Computed values

HfMnPt6 [P4/mmm, No. 123] by r²SCAN => colour parameter L* 81, redness (a*) -1, yellowness (b*) -1, C* (CIELAB color) 1
Cu6TiNbTe8 [P-4m2, No. 115] by r2SCAN+rVV10 => ΔEf -0.35 eV/atom